Calculated properties

Formula & Space group & Case & Theory & Remark & Result \\
\hline
tetragonal TlNiTeO$_6$ & P4$_2$nm & - & r2SCAN+U & - & formation energy per atom -0.96 eV/atom \\
a-AlYO$_x$ (Al:Y = 67:33) & - & - & r2SCAN+rVV10 & a learned potential made the glass; this method failed its lab check; its conductivities tend to be low & κ$_{AF}$ at 100 K 0.465 W/m·K; κ$_{AF}$ at 150 K 0.683 W/m·K; κ$_{AF}$ at 200 K 0.846 W/m·K; κ$_{AF}$ at 250 K 0.965 W/m·K; κ$_{AF}$ at 400 K 1.16 W/m·K; κ$_{AF}$ at 500 K 1.23 W/m·K \\
monoclinic K$_2$MgU$_2$Te$_6$ & C2/m & - & r2SCAN+rVV10 & - & magnitude of e²qQ/h at the Mg site 0.601 MHz; maximum magnesium nuclear quadrupole resonance (NQR) frequency 0.175 MHz \\
orthorhombic AuGe & Cmmm & - & r2SCAN & - & RMS Fermi velocity v$_F$,rms 6.96 10⁵ m/s; ħω_p,a 3.53 eV; plasma frequency along the b axis 0.88 eV; ω$_p$,c 4.50 eV \\
orthorhombic GaBiO$_4$ & Cmmm & - & r2SCAN & - & V/N 11.8 Å3/atom \\
Ca2MgSnN & P4/mmm & - & r2SCAN & - & DOS at the Fermi level 0.34 per eV per atom \\
NbCuIn & I4mm & - & r2SCAN & - & compression modulus 140 GPa \\
tetragonal Rb$_2$HgGeSe$_4$ & I$\bar{4}$2m & - & PBEsol & without LO-TO splitting & maximum zone-center phonon frequency (no LO-TO splitting) 264 cm^-1 \\
cubic PtBiAs & P2$_1$3 & - & r2SCAN & - & rigidity modulus 56.7 GPa; E-modulus 146 GPa; Poisson's ratio (μ) 0.29; calculated density 12.2 g/cm³; bulk modulus 116 GPa; A$_U$ 0.44 \\
Sr2RhPt & Amm2 & - & r2SCAN & - & imaginary part of the interband dielectric function at 0.5 eV 9.3; imaginary part of the interband dielectric function at 0.75 eV 9.6; imaginary part of the interband dielectric function at 1 eV 14; imaginary part of the interband dielectric function at 1.25 eV 14; imaginary part of the interband dielectric function at 1.5 eV 12; imaginary part of the interband dielectric function at 2 eV 13 \\
trigonal SrCrTeO$_6$ & P312 & - & r2SCAN & - & absolute local spin moment on Cr including SOC 1.63 Bohr magnetons \\
Ag3O & P-31m & holes & r2SCAN + SOC & The undoped crystal's own electrons and holes change the coefficient by 10 μV/K or more up to 10²¹ per cm³ at 300 K, up to 10²¹ at 600 K and up to 10²¹ at 900 K, and the second set's often at heavier doping and lower temperature too. Those values, of which some even have their sign reversed, hang on the overlap, and on giving electrons and holes the same relaxation time. r2SCAN can close a real gap. HSE06 gives these bands no gap & Seebeck coefficient (1e+18 cm⁻³ doping, 300 K) -7 uV/K; Seebeck coefficient (1e+19 cm⁻³ doping, 300 K) -7 uV/K; Seebeck coefficient (1e+20 cm⁻³ doping, 300 K) -6 uV/K; Seebeck coefficient (1e+21 cm⁻³ doping, 300 K) 2 uV/K \\